[r2SCAN+rVV10] NbRhSe4 in Pmn21, no. 31: volume of the conventional unit cell (Z = 4) = 521.8 Å³, volume per atom = 21.74 Å³
[HISS] CaCo2SiGe in I4mm, no. 107: volume of the conventional unit cell (10 atoms) = 150.7 Å³, volume per atom = 15.07 Å³
[rigid-ion Morse (force field)] ordered Sn0.25Ge0.25Si0.5O2 in P1, no. 1: volume of the conventional unit cell (12 atoms) = 215.6 Å³, volume per atom = 17.97 Å³
[PET-OMAD-S (machine-learned potential)] Sr2Ca2Bi2S in Fmmm, no. 69: volume of the conventional unit cell (28 atoms) = 924.4 Å³
[rVV10] SnWS3Se in R3m, no. 160: volume of the conventional unit cell (hexagonal axes, 18 atoms) = 388.7 Å³
[PBEsol] zinc-blende WC: volume of the conventional unit cell = 101.6 Å³, number of formula units Z = 4
[PBEsol] Sc2Ru3Sn in Cmmm, no. 65: volume of the conventional unit cell = 191.2 Å³, number of atoms in the cell = 12
[PBEsol] La5Ni2Sn in I4/mcm: volume of the conventional unit cell = 857.3 Å³, number of formula units Z = 4
[BLYP] Ir2ZnAl in P4/mmm: volume of the conventional unit cell = 58.12 Å³, number of atoms in the cell = 4
[PBE] PbGeTeS in Pmn21: volume of the conventional unit cell = 445.6 Å³, number of formula units Z = 4
[HSE06] Al4Se3STe2 in C2: volume of the conventional unit cell = 518.9 Å³, number of formula units Z = 2
[r2SCAN] Sc4AsS3 in I4/mmm, no. 139: volume of the conventional unit cell = 295.4 Å³, number of formula units Z = 2
[r2SCAN] LaIrSiP in P4/nmm, no. 129: volume of the conventional unit cell = 160.2 Å³, number of atoms in the cell = 8
[r2SCAN+rVV10] CuAl3PN5 in C2221, no. 20: volume of the conventional unit cell = 399.6 Å³, number of atoms in the cell = 40, volume per atom = 9.990 Å³
[PBE] Sc5Ti3C2 in P-3m1, no. 164: volume of the conventional unit cell (10 atoms) = 179.9 Å³
[r2SCAN] CsHgAlP2 in C2/m, no. 12: volume of the conventional unit cell (Z = 4) = 596.6 Å³
[LDA] AlP in P42/mnm, no. 136: volume of the conventional unit cell (Z = 4) = 168.0 Å³, volume per atom = 21.00 Å³
[r2SCAN] Mg3Se2S in P-3m1, no. 164: volume of the conventional unit cell (6 atoms) = 117.1 Å³, volume per atom = 19.51 Å³
[PBEsol] BaSn in Cmcm: volume of the conventional unit cell = 307.1 Å³, number of formula units Z = 4
[SCAN] wurtzite GaAs in P63mc, no. 186: volume of the conventional unit cell (4 atoms) = 91.26 Å³
[r2SCAN] TiAu2Cu in P4mm, no. 99: volume of the conventional unit cell = 63.48 Å³, number of formula units Z = 1
[r2SCAN] LuMn4Ge2 in P42/mnm, no. 136: volume of the conventional unit cell = 230.7 Å³, number of formula units Z = 2, volume per atom = 16.48 Å³
[PET-OMat-S (machine-learned potential)] Ru2Rh in P-6m2, no. 187: volume of the conventional unit cell = 83.15 Å³, number of atoms in the cell = 6
[r2SCAN+rVV10] Cs3(P2O2F10)(PF6) in P-1, no. 2: volume of the conventional unit cell = 371.3 Å³, number of formula units Z = 1
[r2SCAN] NbRhZn in Imm2, no. 44: volume of the conventional unit cell = 89.88 Å³, number of atoms in the cell = 6, volume per atom = 14.98 Å³
[MACE-MPA-0 (machine-learned potential)] Al6Ge5 in R-3c, no. 167: volume of the conventional unit cell (hexagonal axes, 66 atoms) = 1367 Å³, volume per atom = 20.71 Å³
[r2SCAN] spinel Zr3N4: volume of the conventional unit cell (Z = 8) = 763.8 Å³
[r2SCAN] NbV2C2 in R-3m: volume of the conventional unit cell (hexagonal axes, Z = 3) = 167.0 Å³
[r2SCAN+rVV10] CuCoIn2Se5 in I-42d, no. 122: volume of the conventional unit cell (Z = 8) = 1776 Å³
[r2SCAN+rVV10] ZnBe3ReN5 in P21, no. 4: volume of the conventional unit cell (20 atoms) = 189.2 Å³
[TPSS] SrHfO3 in R-3c, no. 167: volume of the conventional unit cell (hexagonal axes) = 413.6 Å³, number of formula units Z = 6
[PBEsol] chalcopyrite CuGaS2 in I-42d, no. 122: volume of the conventional unit cell (Z = 4) = 292.5 Å³